Calculated properties

Calculations on Cd$_2$Be$_2$STe$_3$ in P3m1 with DFT-PBEsol yield a volume of the unit cell (8 atoms) of 205.4 Å³ and a volume per atom of 25.68 Å³.

Calculations on Ag$_2$HfSeO$_6$ in R3 with DFT-PBEsol yield a unit cell volume (hexagonal axes) of 382.9 Å³, a number of formula units Z of 3 and a volume per atom of 12.76 Å³.

Calculations on Ga$_4$As$_2$PBi in P-42m with GFN1-xTB (tight binding) yield a cell volume V (8 atoms) of 214.1 Å³.

Calculations on antimony nitride in Pnma with r²SCAN+D4 yield a unit-cell volume of 153.1 Å³ and a number of formula units Z of 4.